r2SCAN with hybrid band edges run on monolayer WS₂ channel with an amorphous TiO₂ dielectric (remark: a learned potential made the glass; this method failed its lab check) finished: VBO (barrier for holes) = 2.573 eV
r2SCAN with hybrid band edges run on 4H-SiC channel with an amorphous Sm₀.₉Nb₀.₁O₁.₆ dielectric (remark: a learned potential made the glass; 4f levels left out) finished: VBO (barrier for holes) = 2.42 eV
r2SCAN with hybrid band edges run on 4H-SiC channel with an amorphous Y₀.₇Al₀.₃O₀.₉₁N₀.₃₉ dielectric (remark: a learned potential made the glass) finished: VBO (barrier for holes) = 0.743 eV
r2SCAN with HSE06 band edges run on crystalline AlMo in contact with amorphous Al₂O₃, with 2 O/nm² at the interface (remark: a learned potential made the glass; doubtful) finished: hole barrier height = 4.361 eV